First-principles data

Calculations on NaPaCl5 in C2/c with r2SCAN+rVV10 yield a cell volume V of 862.1 Å³ and a number of formula units Z of 4.

With r2SCAN+SOC, we obtain for rhombohedral ZrNbC2 in R-3m a volume of the unit cell (hexagonal axes) of 144.9 Å³ and a number of atoms in the cell of 12.

With r2SCAN, we obtain for triclinic Ca3Zr5O13 in P-1 a unit cell volume (42 atoms) of 567.0 Å³.

With PBEsol, we obtain for zincblende GeC in F-43m a unit cell volume (Z = 4) of 95.13 Å³.